First-principles data

Within HISS, Sr2Au3Ge (R-3m) is found to have a volume of the unit cell (hexagonal axes, Z = 3) of 412.0 Å³ and a volume per atom of 22.89 Å³.
Within r2SCAN+rVV10, PdHfF8 (C2/c) is found to have a volume of the unit cell (Z = 4) of 500.0 Å³.
Within r2SCAN+rVV10, Cr15Ta16O84(SeO4) (R3m) is found to have a volume of the unit cell (hexagonal axes) of 5047 Å³ and a number of formula units Z of 3.
Within rVV10, As4Te4SeS (P2/m) is found to have a volume of the unit cell of 273.8 Å³ and a number of formula units Z of 1.
BaV10O17 (C2/c) was studied in r2SCAN+U, where its volume of the unit cell equals 1213 Å³, its number of atoms in the cell equals 112 and its volume per atom equals 10.83 Å³.
YAuOS (Cmme) was studied in r2SCAN, where its volume of the unit cell equals 282.4 Å³ and its number of atoms in the cell equals 16.
Within r2SCAN, U3VSb5 (P6_3/mcm) is found to have a volume of the unit cell (18 atoms) of 459.7 Å³ and a volume per atom of 25.54 Å³.
Within MS-PBEl, YGa2AlN4 (Pmm2) is found to have a volume of the unit cell of 101.9 Å³ and a number of formula units Z of 1.
Within r2SCAN+rVV10, C15H18N2O4S (P-1) is found to have a volume of the unit cell of 718.4 Å³ and a number of formula units Z of 2.
Bi2FeAlO6 (R3) was studied in PBEsol (remark: not the ground state), where its volume of the unit cell (hexagonal axes, Z = 3) equals 351.8 Å³.
Within PBEsol, MgPd6Ga (P4/mmm) is found to have a volume of the unit cell of 117.0 Å³ and a number of atoms in the cell of 8.
Within LDA, ZrWSi4 (C2/m) is found to have a volume of the unit cell of 175.2 Å³ and a number of formula units Z of 2.
Within r2SCANh, SmBiW2O9 (Pnma) is found to have a volume of the unit cell of 732.2 Å³ and a number of formula units Z of 4.
Within HSE06, MgCdS2 (R-3m) is found to have a volume of the unit cell (hexagonal axes, 12 atoms) of 293.9 Å³.
InGa3AlAs5 (R3m) was studied in optPBE-vdW, where its volume of the unit cell (hexagonal axes) equals 755.3 Å³, its number of atoms in the cell equals 30 and its volume per atom equals 25.18 Å³.
SrIrSi2Ge (Fmm2) was studied in PBEsol, where its volume of the unit cell equals 372.3 Å³ and its number of atoms in the cell equals 20.